DFT results

## beta-Bi2Pd
DFT-PBEsol results
density of states N(E) averaged over approximately E_F ± 0.2 eV: 0.423 states/eV per atom
Fermi-surface average of v_F: 8.638 10⁵ m/s

## RuIr4Co3 (P4/mmm, tetragonal), (110) slab, 5.6 Å thick film
r2SCAN+rVV10 results
remark: doubtful
density of states N(E) averaged over approximately E_F ± 0.2 eV: 0.993 states/eV per atom
spin polarisation near the Fermi level: -21.28 %
largest single-site spin moment (m_max): 2.154 μB

## Fe3CoPtNi (P4mm)
DFT-PBEsol results
density of states N(E) averaged over approximately E_F ± 0.2 eV: 0.970 states/eV per atom
spin polarisation near the Fermi level: -63.81 %
largest single-site spin moment (m_max): 2.745 μB

## NbCo3NiAg (R3m, rhombohedral)
DFT-PBEsol results
density of states N(E) averaged over approximately E_F ± 0.2 eV: 1.067 states/eV per atom
spin polarisation near the Fermi level: -43.86 %
largest single-site spin moment (m_max): 0.877 μB

## BaMgCu (P4/nmm, tetragonal)
DFT-PBEsol results
density of states N(E) averaged over approximately E_F ± 0.2 eV: 0.748 states/eV per atom
Hill shear modulus: 10.88 GPa
modulus of elasticity (Hill average): 27.42 GPa
elastic tensor component C11: 41.68 GPa
elastic tensor component C12: 17.39 GPa
elastic tensor component C13: 13.96 GPa

## Sc2CuGa3 (P3m1, trigonal), (11-20) slab, 8.4 Å thick film
DFT-HSE06 results
density of states N(E) averaged over approximately E_F ± 0.2 eV: 0.420 states/eV per atom

## Mg2Cu3P (R-3m, rhombohedral), at the lattice parameters of Mg2Cu3As
DFT-r2SCAN results
density of states N(E) averaged over approximately E_F ± 0.2 eV: 0.257 states/eV per atom

## W2Cr3Fe (Amm2), on the lattice of W2Cr3Mo
MS1 results
density of states N(E) averaged over approximately E_F ± 0.2 eV: 0.757 states/eV per atom
spin polarisation near the Fermi level: 20.44 %
largest single-site spin moment (m_max): 1.940 μB